Calculated properties

compound; space group; case; functional; remark; mean in-plane stress, positive in tension [GPa]
PbPt6Ta; Amm2; biaxially strained by -1% in the (100) plane; EAM (force field); doubtful: it relaxed to a cell whose proportions differ from the given one's by over 8%; -0.506